compound; symmetry; theory; heat of formation [eV/atom]
Co5Fe2; R-3m; DFT-r2SCAN; -0.09
As2Cs2In2O; C2/m; MACE-MPA-0 (machine-learned potential); -0.77
CoFe3; P2_1/m; DFT-r2SCAN; -0.08
MgGa14Sn; Amm2; DFT-r2SCAN; 0.10